DFT results

- Ca₆Fe₇V₃O₂₄ (#220): r2SCAN+U volume per atom 12 Å^3/atom
- Sc₅Si₆ (#65): r2SCAN volume per atom 18 Å^3/atom
- Gd₃InO₆ (#206): r2SCAN+rVV10 volume per atom 15 Å^3/atom
- TiRhCu (#107): r2SCAN volume per atom 14 Å^3/atom
- CaPbF6 (Fm-3m), at 6 GPa: BLYP volume per atom 19 Å^3/atom